[r2SCAN+rVV10] cesium erbium bromide Cs₃Er₂Br₉ in No. 167: elastic constant C11 = 32.1 GPa, elastic constant C12 = 11.1 GPa, elastic constant C13 = 8.4 GPa, elastic constant C33 = 28.3 GPa, elastic constant C44 = 5.6 GPa, elastic constant C14 = 0.1 GPa